DFT results

According to DFT-r2SCAN, SrTiV2O8 (space group C2/c) has a unit cell volume of 684.0 Å³ and a number of formula units Z of 4.